r2SCAN meta-GGA run on silver rhodium oxide AgRhO₂ (P6₃/mmc) finished: energy above the hull (EAH) = 0.0 meV/atom, cohesive energy of the solid = 4.22 eV atom⁻¹, volumetric mass density = 7.91 g/cm³
r²SCAN+rVV10 with HSE06 band edges run on P6/mmm TaB2(0001) on R-3 ZnSnF6(01-12) (remark: this method failed a lab check: a barrier's change between two metals on one substrate) finished: n-type Schottky barrier height = 0.18 eV, p-type Schottky barrier height = 6.15 eV
GGA-PBEsol run on InNbO4 (P2/c), +1% uniaxial strain along [010] (remark: doubtful) finished: harmonic average of the effective mass of holes over crystal directions = 1.979 m_e
r2SCAN meta-GGA run on cubic Laves phase LuFe₂(1 1 0) surface, top layer half a layer of Fe, then LuFe finished: isotropic part of the surface stress tensor (positive for tension) = 0.7 N/m